DFT results

| compound | space group | theory | result |
|---|---|---|---|
| GaTaO4 | No. 60 | r2SCAN | gap slope with pressure 16.2 meV/GPa; calculated gap slope with log volume -4.08 eV; calculated least direct gap slope with log volume -3.42 eV; hydrostatic bulk modulus 252 GPa |
| AgCu2F6 | P21/c | r2SCAN | gap slope with pressure -36.3 meV/GPa; calculated gap slope with log volume 2.40 eV; calculated least direct gap slope with log volume 2.68 eV; log moment slope with log volume -0.03; hydrostatic bulk modulus 66.1 GPa |
| Cu3Ti2Nb2O12 | No. 12 | r2SCAN | gap slope with pressure -2.5 meV/GPa; calculated gap slope with log volume 0.58 eV; calculated least direct gap slope with log volume 0.62 eV; log moment slope with log volume 0.25; hydrostatic bulk modulus 229 GPa |
| patrónite (VS4) | - | r2SCAN+rVV10 | gap slope with pressure -116 meV/GPa; calculated gap slope with log volume 2.14 eV; calculated least direct gap slope with log volume 2.26 eV; log moment slope with log volume 0.35; hydrostatic bulk modulus 18.4 GPa |